First-principles data

## Ba2CeO4 (I4/mmm)
r²SCAN results
calculated band gap: 2.75 eV